orthorhombic GaN2Zr4 (space group #63)
functional: r2SCAN
nearest neighbours (Zr–N): 2.26 Å
nearest neighbours (Zr–Ga): 2.70 Å

monoclinic ClCuI2 (space group #11)
functional: r2SCAN+rVV10
nearest neighbours (Cu–Cl): 2.30 Å
nearest neighbours (Cu–I): 2.55 Å

trigonal Al2Au2YZn (space group #164)
functional: r2SCAN
wavelength (dip in reflectance): 480 nm
reflectance (dip in reflectance): 48 %

monoclinic O3Y2 (space group #11)
functional: r2SCAN
theoretical least direct gap: 3.34 eV
experiment: O3Y2 (Ia-3): band gap 5.8 eV

monoclinic Au3Pd4 (space group #12), (112) slab
functional: r2SCAN
work function: 5.33 eV

rhombohedral Ba2Mg9Sr (space group #166)
functional: r2SCAN
remark: metallic, and in good metals electrons carry most of the heat
bulk over shear modulus: 2.01
longitudinal sound speed: 4.10 km/s
transverse sound speed: 2.24 km/s
mean sound speed: 2.50 km/s
Debye temperature: 237 K
minimum lattice thermal conductivity: 0.48 W/(m K)

tetragonal GeN2Zn (space group #122), temperature: 300
functional: r2SCAN
lattice thermal conductivity in its best direction at 300 K by the Boltzmann equation in r2SCAN: 69.26 W/(m K)
mean lattice thermal conductivity with one isotope of each element at 300 K by the Boltzmann equation in r2SCAN: 70.05 W/(m K)
share of the heat-carrying phonons' scattering that is by four-phonon collisions at 300 K by the Boltzmann equation in r2SCAN: 3.5 %
free path beyond which half of the heat is carried at 300 K by the Boltzmann equation in r2SCAN: 320.7 nm
lattice thermal conductivity along a at 300 K by the Boltzmann equation in r2SCAN: 61.56 W/(m K)
lattice thermal conductivity along b at 300 K by the Boltzmann equation in r2SCAN: 61.56 W/(m K)

AgAlI4 (space group I-4)
functional: the RPA on the volume (on r2SCAN's orbitals)
volume by the RPA: 38.41 Å³ per atom